First-principles data

| compound | space group | method | computed absorption edge offset above E_g [eV] | direct absorption onset at α = 10 μm⁻¹ [eV] | α at 589 nm (direct transitions only) [per μm] | maximum theoretical PV efficiency for a 0.5-micrometer-thick absorber (direct absorption only) [%] |
|---|---|---|---|---|---|---|
| La2Cu2O5 | P-1 | r2SCAN shifted to the HSE06 gap | 0.12 | 2.77 | 0.00 | 8.2 |